DFT results

tetragonal CuRh2Mo (I4/mmm) by MACE-MPA-0 (machine-learned potential) → conventional cell volume (Z = 2) 111.0 Å³, volume per atom 13.88 Å³
rhombohedral GaNa2IO6 (R3) by r²SCAN → unit cell volume (hexagonal axes) 362.4 Å³, number of atoms in the cell 30
tetragonal Sn5Pa2Ge (P4/mmm) by r²SCAN → volume of the conventional unit cell 191.7 Å³, number of formula units Z 1
rhombohedral sodium lanthanum disulfide (R-3m) by r²SCAN → unit cell volume (hexagonal axes) 306.8 Å³, number of atoms in the cell 12
Ru3Zn (I4/mmm) by PET-OMat-S (machine-learned potential) → volume of the unit cell 110.7 Å³, number of atoms in the cell 8, volume per atom 13.84 Å³
monoclinic Hf12Sc16CsB6S24 (P2/m) by r2SCAN+rVV10 → unit-cell volume 1056 Å³, number of atoms in the cell 59
Hf2SiAsTe2 (P-4m2) by rVV10 → cell volume V (Z = 1) 142.7 Å³
triclinic BaPdI4O12 (P1) by r2SCAN+D4 → unit cell volume 294.3 Å³, number of formula units Z 1, volume per atom 16.35 Å³
trigonal V3Se4Te2 (P3m1) by r2SCAN+D3(BJ) → volume of the unit cell 204.5 Å³, number of atoms in the cell 9
PtPdSi2 (P4/mmm) by GGA-PBEsol → conventional cell volume 55.94 Å³, number of atoms in the cell 4
orthorhombic dicopper tin trisulfide (Imm2) by SevenNet-l3i5 (machine-learned potential) → unit cell volume (12 atoms) 245.9 Å³
trigonal LuY2AlO6 (P3m1) by r²SCAN → unit cell volume (10 atoms) 122.5 Å³
cubic calcium zirconium trioxide by rigid-ion Morse (force field) → conventional cell volume (5 atoms) 70.15 Å³
tetragonal In3P2As (I-4m2) by r²SCAN → unit-cell volume (12 atoms) 319.5 Å³, volume per atom 26.63 Å³
monoclinic NbNi2PO7 (Cm) by MACE-MPA-0 (machine-learned potential) (remark: not the ground state) → unit-cell volume 271.1 Å³, number of atoms in the cell 22
tetragonal bismuth orthophosphate (I4_1/amd) by GGA-PBE → cell volume V 325.2 Å³, number of atoms in the cell 24